Simulation summary

- monoclinic K3 Pu2 S6 Ti1 (space group No. 12): r2SCAN shifted to the HSE06 gap index of refraction at 589 nm for light polarized perpendicular to the ab-plane 2.21, n (λ = 589 nm, E at 28° to a) 3.21, index of refraction at 589 nm along a principal axis tilted 28° from b 3.46
- V5Ga3 (space group I-4m2), (100) surface, 3.6 Å film: DFT (PBEsol) vacuum work function 4.2 eV
- tetragonal Al1 Au2 Ga1 S4 (space group No. 82): HSE06 hybrid DFT calculated electronic band gap 1.5 eV
- monoclinic Cl2 Cs1 O3 Se1 Y1 (space group No. 14): r2SCAN+rVV10 root-mean-square displacement of Cs along one axis at 0 K 0.054 Å, root-mean-square displacement of Y along one axis at 0 K 0.040 Å, root-mean-square displacement of Se along one axis at 0 K 0.042 Å, root-mean-square displacement of Cl along one axis at 0 K 0.070 Å, root-mean-square displacement of O along one axis at 0 K 0.067 Å
- orthorhombic Ba1 Eu1 Mg1 Te3 (space group No. 63): r2SCAN+rVV10 Ba 5d projected DOS at the Fermi level (states/eV per Ba atom) 0.002, Eu 5d projected DOS at the Fermi level (states/eV per Eu atom) 0.001, Eu 4f projected DOS at the Fermi level (states/eV per Eu atom) 0.29, Te 5s projected DOS at the Fermi level (states/eV per Te atom) 0.00, Te 5p projected DOS at the Fermi level (states/eV per Te atom) 0.002
- trigonal Cl6 Ga1 Na1 U1 (space group No. 163): HSE06 hybrid DFT maximum magnitude of the atomic-sphere moment μ(U) 1.88 μB
- triclinic Al2 S2 Se1 Te1 Zn1 (space group No. 1): PBEsol+D3(BJ) average electron effective mass 0.23 m_e
- perovskite SrHfS3(121) surface: r2SCAN meta-GGA E_surf 0.7 J m-2
- BaZnMnTe3 (space group Cmcm), at 300 K: r2SCAN+rVV10 lattice thermal conductivity along the a axis 1.3 W/m·K, b-axis lattice thermal conductivity 0.73 W/m·K, κ_lat (c axis) 0.54 W/m·K
- orthorhombic O8 Rh1 Sr4 Ta1 (space group No. 65), N(O) defect, 8o site at fractional coordinates 0.25, 0, 0.25, growth conditions minimizing the defect's formation energy: r2SCAN with HSE06 band edges defect formation enthalpy with the Fermi energy at midgap 2.34 eV
- tetragonal Au2 Gd2 Sn1 (space group No. 127): r2SCAN meta-GGA density of states at the Fermi level 0.41 per eV per atom
- orthorhombic Ba2 In1 Pr1 Se5 (space group No. 36): r2SCAN+rVV10 elastic stiffness constant C44 18.9 GPa, elastic stiffness constant C55 33.8 GPa, elastic stiffness constant C66 24.6 GPa
- YSc2Te4 (space group Cmcm): r2SCAN+rVV10 average Bader charge of Y 1.84 e, average Bader charge of Sc 1.62 e, average Bader charge of Te -1.27 e
- tetragonal Cr1 Mn2 Ni1 (space group No. 123): r2SCAN meta-GGA unscreened Drude plasma energy 4.40 eV, lowest unscreened intraband plasma energy over electric-field directions 4.01 eV, lowest plasmon energy 14.86 eV, solar absorptance of an opaque sample 49 %, VLT (10 nm film) 29 %, hyperbolic spectral bandwidth Δ(ħω) 0.00 eV
- Ca2Sn3O8 (space group P63mc): r2SCAN meta-GGA electron Fröhlich parameter αe 1.57, electron polaron binding energy 107 meV, electron polaron effective mass 0.48 m_e, mean polar LO phonon energy 67 meV
- non-crystalline TiO2-Al2O3-Nb2O5 (22.5 mol% Al2O3 and 22.5 mol% Nb2O5, balance TiO2): r2SCAN+rVV10 (remark: a learned potential made the glass) density ρ 4.073 g/cm^3, Young's modulus 117.480 GPa, mean cation coordination number 5.335, bond length averaged over all bonds 1.917 Å, energy of formation ΔEf -3.110 eV/atom